Simulation summary

crystal  symmetry  functional  log moment slope with log volume  hydrostatic bulk modulus [GPa]
Sr3Cu2Ga4  C2/m  r²SCAN  -3.28  43.5